1. melilite-type CoBa2Si2O7: r2SCAN+U Ba 5p electron count per atom (filled states) 5.9, occupied Ba 5p band centre relative to the VBM -11.10 eV, Co 3d electron count per atom (filled states) 7.2, occupied Co 3d band centre relative to the VBM -2.54 eV, Si 3p electron count per atom (filled states) 0.9, occupied Si 3p band centre relative to the VBM -4.72 eV
2. Zn2AuAg6 (space group C2/m, #12): r2SCAN meta-GGA single-crystal elastic constant C46 2.6 GPa
3. normal spinel Mg2TiO4 (space group Fd-3m), interstitial O, in the growth that favours it most: r2SCAN with HSE06 band edges defect formation energy of the +4 charge state for EF at the valence band edge 1.84 eV, defect formation energy of the +1 charge state for EF at the valence band edge 1.73 eV, defect formation energy of the 0 charge state for EF at the valence band edge 3.12 eV, defect formation energy of the -1 charge state for EF at the valence band edge 6.70 eV, defect formation energy of the -2 charge state for EF at the valence band edge 10.57 eV
4. ScTaIr2Sb2 (space group Pmn21), holes: r2SCAN + SOC (remark: The undoped crystal's own electrons and holes change the coefficient by 10 μV/K or more up to 10¹⁹ per cm³ at 900 K, and the second set's often at heavier doping and lower temperature too. Those values hang on the gap, and on giving electrons and holes the same relaxation time. HSE06 gives these bands a gap of 1.12 eV) maximum S²σ/τ at room temperature 6.0 ×10¹⁰ W/(m K² s), maximum S²σ/τ at 600 K 12 ×10¹⁰ W/(m K² s), maximum S²σ/τ at 900 K 18 ×10¹⁰ W/(m K² s)
5. Ag2BaSnSe4(001)/NaBr(110) heterointerface: r2SCAN+rVV10 with HSE06 band edges valence-band offset (Ag2BaSnSe4 minus NaBr) 2.87 eV, conduction-band offset (Ag2BaSnSe4 minus NaBr) -1.59 eV
6. BiCaBS4 (space group C2/m, #12): r2SCAN+rVV10 and r2SCAN wavenumber ν̃ of the most intense IR line 888 cm⁻¹, band strength A of the most intense IR absorption 1242 km/mol, total infrared absorption intensity 3387 km/mol, highest LO frequency of the IR-active modes 917 cm⁻¹
7. Ba3Ga(BO3)3 (space group R-3), at 300 K: r2SCAN meta-GGA κL 3.0 W/mK, isotopically pure lattice thermal conductivity 3.0 W/mK, phonon thermal conductivity for a grain size of 100 nm 2.0 W/mK, lattice thermal diffusivity 1.4 mm²/s, heat capacity at constant volume (Cv) 2.16 MJ/(m³ K), heat-capacity-weighted anharmonic linewidth-to-frequency ratio in percent 2.2
8. Au4Mg2ScY (space group R-3m, #166): r2SCAN meta-GGA real relative permittivity (n² − k²) at 633 nm -7.4, Im(ε) at 633 nm 5.9